Simulation summary

triclinic W2CuGdO8 (#2)
functional: r2SCAN+U
unit cell volume: 301.7 Å³
number of atoms in the cell: 24

tetragonal Ti2ScRbO6 (#121)
functional: GGA-PBE
volume of the conventional unit cell: 231.5 Å³
number of atoms in the cell: 20

orthorhombic Nb2Ba2O5N (#51)
functional: r²SCAN
volume of the conventional unit cell: 277.0 Å³
number of formula units Z: 2
volume per atom: 13.85 Å³

rhombohedral RhAlF6 (#148)
functional: GGA-PBEsol
unit cell volume (hexagonal axes, Z = 3): 269.7 Å³
volume per atom: 11.24 Å³

tetragonal Ni3Co2P3 (#139)
functional: r²SCAN
cell volume V (32 atoms): 396.5 Å³
volume per atom: 12.39 Å³

InSbO3 (Pna21)
functional: r²SCAN
cell volume (20 atoms): 354.9 Å³
volume per atom: 17.75 Å³

Sc2AsSe (P63/mmc)
functional: r²SCAN
volume of the conventional unit cell: 165.2 Å³
number of atoms in the cell: 8
volume per atom: 20.65 Å³

tetragonal Cu2Ta (#139)
functional: r²SCAN
volume of the unit cell: 82.11 Å³
number of atoms in the cell: 6
volume per atom: 13.69 Å³

LiInI (Cmcm)
functional: r2SCAN+rVV10
unit-cell volume: 685.7 Å³
number of atoms in the cell: 24

monoclinic FeCsO2 (#4)
functional: r²SCAN
unit cell volume (24 atoms): 482.4 Å³

tetragonal CuPdTiHf (#99)
functional: r²SCAN
conventional cell volume (4 atoms): 64.40 Å³
volume per atom: 16.10 Å³

MgPbSn2Te4 (P2/m)
functional: r2SCAN+SOC
unit cell volume (Z = 1): 252.9 Å³

BaZnAgGe2 (I-4m2)
functional: r2SCAN+D3(BJ)
unit cell volume: 218.7 Å³
number of atoms in the cell: 10

Hg2Pb3S4Se (I-4m2)
functional: HSE
unit-cell volume: 645.5 Å³
number of atoms in the cell: 20

pyrargyrite (Ag3SbS3) (R3c)
functional: GGA-PBE
cell volume V (hexagonal axes, Z = 6): 997.9 Å³
volume per atom: 23.76 Å³

orthorhombic Al12La5 (#71)
functional: r²SCAN
unit cell volume: 823.1 Å³
number of atoms in the cell: 34